We ran r²SCAN+rVV10 and r²SCAN on ZnGaAlTe₃Se [P1, #1] and found that its centre of the most intense infrared absorption band is 303 1/cm, its infrared intensity I_IR of the strongest IR-active phonon is 278 km/mol, its summed IR intensity ΣI_IR is 1534 km/mol and its maximum polar LO phonon wavenumber is 356 1/cm.
When Rb₃VOF₅ [I4mm, #107] is calculated with r²SCAN+U, the electron eff. mass (ab plane) is 15 m0 and the electron effective mass along c is 9.1 m0.